{"formula": "orthorhombic Ca2InN", "sg": "Cmcm", "xc": "r2SCAN meta-GGA", "cell volume (Z = 4) [Å³]": 351.2, "volume per atom [Å³]": 21.95}
{"formula": "tetragonal Mg3TiCo2Rh2", "sg": "P-4m2", "xc": "MACE-MPA-0 (machine-learned potential)", "cell volume [Å³]": 115.3, "number of atoms in the cell": 8}
{"formula": "tetragonal MoIr4Rh2Ga", "sg": "P4/mmm", "xc": "OFR2", "cell volume [Å³]": 112.3, "number of atoms in the cell": 8}
{"formula": "tetragonal Co2TiSi2", "sg": "I4/mmm", "xc": "DFT-LDA", "cell volume (Z = 2) [Å³]": 121.9}
{"formula": "monoclinic Mg2HgZn2Se5", "sg": "C2", "xc": "HSE06 hybrid DFT", "cell volume [Å³]": 511.8, "number of atoms in the cell": 20}
{"formula": "trigonal Au10Zn6Ga", "sg": "P-31m", "xc": "r2SCAN meta-GGA", "cell volume [Å³]": 279.8, "number of formula units Z": 1}
{"formula": "monoclinic TeSe2", "sg": "C2", "xc": "r2SCAN+rVV10", "remark": "doubtful: it relaxed to a cell whose proportions differ from the given one's by over 8%", "cell volume (6 atoms) [Å³]": 172.9, "volume per atom [Å³]": 28.82}
{"formula": "rhombohedral In5Ga2AsSb6", "sg": "R3m", "xc": "PET-OMat-S (machine-learned potential)", "cell volume (hexagonal axes, Z = 3) [Å³]": 1414, "volume per atom [Å³]": 33.67}
{"formula": "Hg2CuSbS4", "sg": "I-42m", "xc": "DFT (PBEsol)", "cell volume [Å³]": 384.2, "number of formula units Z": 2}
{"formula": "tetragonal TiZrNb2Si2", "sg": "I4mm", "xc": "MACE-MPA-0 (machine-learned potential)", "cell volume [Å³]": 209.2, "number of formula units Z": 2}
{"formula": "rhombohedral CsLiLu2O4", "sg": "R3m", "xc": "r2SCAN meta-GGA", "cell volume (hexagonal axes) [Å³]": 361.7, "number of atoms in the cell": 24}
{"formula": "hexagonal BaTiO3", "xc": "PET-OMat-S (machine-learned potential)", "cell volume [Å³]": 408.2, "number of atoms in the cell": 30, "volume per atom [Å³]": 13.61}
{"formula": "cubic SnSe", "sg": "Pm-3m", "xc": "PET-OMAD-S (machine-learned potential)", "cell volume (Z = 1) [Å³]": 46.84}
{"formula": "GdPd2Si2", "sg": "Fmmm", "xc": "SevenNet-0 (machine-learned potential)", "cell volume [Å³]": 348.9, "number of formula units Z": 4}
{"formula": "monoclinic La2Sn2O7", "sg": "C2/m", "xc": "r2SCAN+rVV10", "cell volume (Z = 2) [Å³]": 389.0, "volume per atom [Å³]": 17.68}
{"formula": "tetragonal KMnP", "sg": "P4/nmm", "xc": "SevenNet-0 (machine-learned potential)", "remark": "not the ground state", "cell volume (6 atoms) [Å³]": 153.5}